| crystal | symmetry | theory | volume per atom [A^3/atom] |
|---|---|---|---|
| Ca3Ir2As4 | C2/m | r²SCAN | 21.3 |